tetragonal TlLa5Te4 in #87 was studied in r2SCAN+rVV10, where its DOS at E_F with SOC equals 0.48 per eV per atom.